MACE-MPA-0+D3(BJ) (machine-learned potential) run on TiSnS4 in P-3m1, +2.25% biaxial strain in the (0001) plane, other dimensions held finished: energy relative to the unstrained cell = 11.04 meV/atom, mean in-plane stress, positive in tension = 3.670 GPa